Calculated properties

| Crystal | Space group | Functional | Compression modulus [GPa] |
|---|---|---|---|
| CrFe4Ir | F-43m | r²SCAN | 177 |
| MoNi2 | Cmcm | r²SCAN | 258 |
| VMoO5 (vanadyl molybdate) | P4/n | r²SCAN | 27 |
| BaNiBr6 | R-3m | GGA-PBEsol | 24 |